Cs1 Po2 Sc1 [P63/mmc]; r2SCAN+rVV10; m_h* (ab plane) 0.30 m_e
Fe1 O8 Pa1 Pb2 [Cmmm]; DFT (r2SCAN); mean Bader atomic volume of lead 13.9 Å^3; mean Bader atomic volume of iron 8.0 Å^3; mean Bader atomic volume of protactinium 15.8 Å^3; mean Bader atomic volume of oxygen 13.9 Å^3
Al1 Au5 Zn4 [P4/mmm]; r2SCAN+SOC; average volume per atom 15.6 Å³ per atom
O5 Te1 Th1 [C2/c]; hybrid DFT (HSE06); theoretical E_gap 3.86 eV
Mg2SiSe4 [Pnma], Eu on Mg's site, site 4c at 0.23 0.25 0.49; r2SCAN with HSE06 band edges; transition level ε(+1/0) measured from the VBM 0.86 eV; transition level ε(+1/0) measured down from the CBM 2.21 eV
wurtzite GaN, Zn substituting for Ga, optimal growth conditions for forming the defect; r2SCAN with HSE06 band edges (remark: further charges may be stable); energy of defect formation with the Fermi level at the gap centre 1.53 eV
Ta2NbHfN4 [Pmm2]; hybrid DFT (HSE06); formation energy -1.28 eV per atom
Cl4 Fr1 [P21/c]; r2SCAN+rVV10; energy above the convex hull 14 meV/atom; calculated density 3.75 g cm⁻³; SOC-corrected formation energy -1.074 eV per atom
Ca2Ag2In [Immm]; DFT (r2SCAN); product of resistivity and electron mean free path along the least favourable axis 28.0 ×10⁻¹⁶ Ω m²
Pt2 Si1 Sn1 Ti2 [Pm]; r2SCAN shifted to the HSE06 gap; refractive index along the b axis at 589 nm 5.39; index of refraction at 589 nm along a principal axis tilted 6° from a 5.45; refractive index at 589 nm nearly normal to the ab plane 5.54
Te5 Tl5 U1 [P-1]; r2SCAN+rVV10; per-atom electron population of the occupied Te(5s) states 1.7; centroid of the occupied Te 5s PDOS (E_VBM = 0) -10.55 eV; per-atom electron population of the occupied Te(5p) states 4.2; centroid of the occupied Te 5p PDOS (E_VBM = 0) -1.91 eV
Mo1 Te2 [P-6m2], for T = 600 K; r2SCAN+rVV10; lattice thermal conductivity κ_L 8.7 W/m-K; κ_lat without phonon-isotope scattering 9.0 W/m-K; lattice thermal conductivity κ_L for 100 nm grains 5.5 W/m-K; phonon thermal diffusivity D_ph 5.6 mm²/s; isochoric volumetric heat capacity 1.57 MJ/(m³ K); heat-capacity-weighted mean anharmonic linewidth relative to frequency (%) 0.90